First-principles data

| Crystal | Space group | Case | Method | Result |
|---|---|---|---|---|
| Mn₂Fe₃Co₂ | I4mm | - | MEAM (force field) | shear modulus (VRH average) 54.92 GPa; VRH Young's modulus 148.9 GPa; elastic stiffness c11 265.1 GPa; elastic stiffness c12 99.08 GPa; elastic stiffness c13 152.3 GPa; elastic stiffness c33 208.2 GPa |
| LiNa₂CuO₂ | I4/mmm | - | DFT (PBEsol) | shear modulus (VRH average) 29.99 GPa; VRH Young's modulus 75.47 GPa; elastic stiffness c11 80.83 GPa; elastic stiffness c12 20.88 GPa; elastic stiffness c13 14.98 GPa |
| HfZr₂TiO₈ | Cmm2 | - | r2SCAN meta-GGA | shear modulus (VRH average) 106.6 GPa; VRH Young's modulus 275.9 GPa; Poisson's ratio (Voigt–Reuss–Hill average) 0.294; longitudinal wave velocity of the polycrystalline aggregate 7.723 km/s; transverse sound velocity vt of the polycrystalline aggregate 4.174 km/s |
| Mg4RhAg | P4/mmm | - | MACE-MPA-0 (machine-learned potential) | shear modulus (VRH average) 29.89 GPa; VRH Young's modulus 77.18 GPa; elastic stiffness c11 86.96 GPa; elastic stiffness c12 58.75 GPa; elastic stiffness c13 52.06 GPa; elastic stiffness c33 65.72 GPa |
| Ti₃NbZn₂ | P4/mmm | - | PET-OMat-S (machine-learned potential) | shear modulus (VRH average) 33.38 GPa; VRH Young's modulus 91.09 GPa; elastic stiffness c11 132.3 GPa; elastic stiffness c12 118.0 GPa; elastic stiffness c13 97.30 GPa; elastic stiffness c33 125.0 GPa |
| ZrCr₂SiC₄ | P3m1 | - | MACE-MPA-0 (machine-learned potential) | shear modulus (VRH average) 49.30 GPa; VRH Young's modulus 133.1 GPa; elastic stiffness c11 213.9 GPa; elastic stiffness c12 129.6 GPa; elastic stiffness c13 90.12 GPa; elastic stiffness c33 287.9 GPa |
| NaInCr₂O₈ | C2/m | - | SevenNet-l3i5 (machine-learned potential) | shear modulus (VRH average) 18.46 GPa; VRH Young's modulus 45.72 GPa; Poisson's ratio (Voigt–Reuss–Hill average) 0.238; longitudinal wave velocity of the polycrystalline aggregate 4.019 km/s; transverse sound velocity vt of the polycrystalline aggregate 2.356 km/s; Debye temperature derived from elastic moduli 312.7 K |
| MgZn2Cl6 | C2/m | on the lattice of MgMn2Cl6 | r2SCAN+rVV10 | shear modulus (VRH average) 11.54 GPa; VRH Young's modulus 28.92 GPa; Poisson's ratio (Voigt–Reuss–Hill average) 0.253 |
| Sc2Rh4SnGe | P4/nmm | - | PET-OMat-S (machine-learned potential) | shear modulus (VRH average) 68.14 GPa; VRH Young's modulus 178.8 GPa; elastic stiffness c11 226.2 GPa; elastic stiffness c12 123.1 GPa; elastic stiffness c13 126.9 GPa; elastic stiffness c33 223.3 GPa |
| Rh₂Ni₄AlGe₅ | I4/mmm | - | PET-OMat-S (machine-learned potential) | shear modulus (VRH average) 20.98 GPa; VRH Young's modulus 60.10 GPa; elastic stiffness c11 179.9 GPa; elastic stiffness c12 129.3 GPa; elastic stiffness c13 134.5 GPa; elastic stiffness c33 170.6 GPa |
| Mg₃ZnAl₃ | P6₃/m | - | PET-MAD-S 1.6 (machine-learned potential) | shear modulus (VRH average) 16.48 GPa; VRH Young's modulus 44.85 GPa; elastic stiffness c11 70.51 GPa; elastic stiffness c12 50.24 GPa; elastic stiffness c13 35.78 GPa; elastic stiffness c33 99.82 GPa |
| Ti₂Se | P6₃/mmc | - | PET-MAD-S 1.6 (machine-learned potential) | shear modulus (VRH average) 69.61 GPa; VRH Young's modulus 173.4 GPa; elastic stiffness c11 176.7 GPa; elastic stiffness c12 66.28 GPa; elastic stiffness c13 73.23 GPa; elastic stiffness c33 260.3 GPa |